HfTiTe3 [P21/m, No. 11] was studied in r2SCAN+rVV10, where its electronic density of states N(E_F) with SO coupling equals 0.43 per eV per atom.

Within HSE06 with spin-orbit coupling where it matters, averaged at 300 K, over all directions, defect chalcopyrite HgAl2Te4 is found to have an avg. m_h* at the HSE06 level of 0.48 m₀.

ZnAuF6 [R-3, No. 148] was studied in r2SCAN, where its minimum zinc–fluorine bond distance d_min equals 2.01 Å and its minimum gold–fluorine bond distance d_min equals 2.02 Å.

BaAg2Te2 [P-3m1, No. 164] was studied in r2SCAN+rVV10, where its hydrostatic pressure coefficient of the energy gap equals 50.3 meV/GPa, its calculated V(dE_g/dV) equals -2.21 eV, its calculated a_V (lowest direct gap) equals -2.21 eV and its K equals 44.0 GPa.

Within r2SCAN, Ti2Co2Sn [Cmmm] is found to have an AFM–PM transition temperature T_N of 332 K, a T_MF of 455 K and a Curie–Weiss θ of 237 K.

Within r2SCAN+rVV10, rhodium trifluoride (10-14) on a gallium arsenide (110) substrate is found to have an interfacial work of separation of 1.97 J m-2, a minimum distance across the interface d_min of 1.92 Å and an interface dipole of 3.38 eV.

La5Ru3Ga2 [I213, No. 199] was studied in r2SCAN, where its V/N equals 24.3 Å³/atom.

Ag2CdSiTe3S [Cm, No. 8] was studied in r2SCAN (remark: signs depend on the cell's orientation), where its nonlinear optical coefficient d32 equals 85.7 pm/V, its nonlinear optical coefficient d11 equals -76.3 pm/V, its nonlinear optical coefficient d31 equals -52.4 pm/V, its nonlinear optical coefficient d13 equals -48.3 pm/V, its nonlinear optical coefficient d33 equals 8.15 pm/V and its nonlinear optical coefficient d12 equals -4.45 pm/V.

Within r2SCAN, MgZn2InO4 [I-42m, No. 121] is found to have a formation energy from the elements of -1.78 eV per atom.

Within PET-MAD-S 1.6+D3(BJ) (machine-learned potential), uzonite (tetraarsenic pentasulfide) (at 4 GPa) (remark: without LO-TO splitting) is found to have a highest Γ-point phonon frequency of 382 cm^-1.

Pnma GeSe(001) on I4/mmm Ba4As2O(001) was studied in r2SCAN+rVV10 with HSE06 band edges, where its VBO (film − the substrate) equals -1.21 eV and its CBO (film − the substrate) equals -1.02 eV.

Within r2SCAN, ordered BaPt2Sb1.5As0.5 [P-4m2, No. 115] is found to have an electronic density of states N(E_F) with SO coupling of 0.57 per eV per atom.

Within r2SCAN, YbPdGa [Pnma, No. 62] is found to have an average Bader volume of Yb of 16.2 Å³, an average Bader volume of Pd of 23.8 Å³ and an average Bader volume of Ga of 18.1 Å³.

CdBeSe2 [Cm, No. 8] was studied in r2SCAN (remark: signs depend on the cell's orientation), where its piezoelectric coefficient d11 equals 1.8 pC/N, its piezoelectric coefficient d12 equals 0.1 pC/N, its piezoelectric coefficient d13 equals -1.2 pC/N, its piezoelectric coefficient d15 equals 0.7 pC/N, its piezoelectric coefficient d24 equals -1.2 pC/N and its piezoelectric coefficient d26 equals 1.5 pC/N.

In the lab, CeCo3B2 (P6/mmm) shows a Debye temperature of 278 K (calorimetric, specific heat). CeCo3B2 [P6/mmm, No. 191] was studied in r2SCAN (remark: metallic, and in good metals electrons carry most of the heat), where its ratio of bulk modulus to shear modulus equals 1.62, its longitudinal sound velocity equals 6.58 km s⁻¹, its transverse speed of sound equals 3.83 km s⁻¹, its Debye velocity equals 4.25 km s⁻¹, its Debye temperature (Θ_D) equals 569 K and its κ_ph,min equals 1.6 W m-1 K-1.

Within r2SCAN+U, a (100)-oriented surface of Ca2Ni3O8 [C2/m, No. 12] (outermost layer Ca, subsurface 4 O) is found to have a mean in-plane tensile surface stress of -0.9 N/m.

Within r2SCAN, MgPd12Al3 [P4/mmm] is found to have an absorption cross section per particle volume (C_abs/V) for a small sphere immersed in water, 400 to 700 nm of 14 μm²/μm³ and an absorption cross section per particle volume (C_abs/V) for a small sphere immersed in water, 700 to 1350 nm of 5.4 μm²/μm³.

A neutral vacant germanium site (Va_Ge) in Nb5Ge [Cmmm, No. 65] (24-atom cell, Ge-rich) was studied in r2SCAN+SOC (remark: doubtful: it includes the strain energy of another functional's geometry), where its formation energy equals 3.48 eV.

Within r2SCAN+rVV10, La3SbAsN [P21/m, No. 11] is found to have a calculated minimum direct band gap with spin-orbit coupling of 0.07 eV.

Within r2SCAN, Sr2Au4Zn3Al [P-4m2, No. 115] is found to have an electronic density of states N(E_F) with SO coupling of 0.42 per eV per atom.

Within r2SCAN+U, MgZrV2O6 [P1, No. 1] is found to have a modulus of rigidity (G) of 85.0 GPa, a modulus of elasticity of 221 GPa, a Poisson's coefficient ν of 0.30, a density of 4.82 g/cm^3, a K of 185 GPa and a universal elastic anisotropy index of 0.08.

Zr6PTe2 [P-62m] was studied in r2SCAN, where its bare plasma frequency ω_pl equals 1.96 eV, its square root of the mean-square Fermi velocity equals 1.74 ×10⁵ m/s, its ρ·λ equals 24.5 ×10⁻¹⁶ Ω m², its ħω_p,min equals 1.72 eV, its ħω_p (max) equals 2.37 eV and its resistivity–mean free path product along the best axis equals 16.9 ×10⁻¹⁶ Ω m².

Within r2SCAN, Ca4Ag2ZnGa [R-3m] is found to have a formation energy from the elements of -0.32 eV per atom.

Within r2SCAN, MgMn6As4 [P-6m2, No. 187] (remark: metallic, and in good metals electrons carry most of the heat) is found to have a ratio of bulk modulus to shear modulus of 1.68, a longitudinal sound velocity of 4.43 km s⁻¹, a transverse speed of sound of 2.55 km s⁻¹, a Debye velocity of 2.83 km s⁻¹, a Debye temperature (Θ_D) of 332 K and a κ_ph,min of 0.82 W m-1 K-1.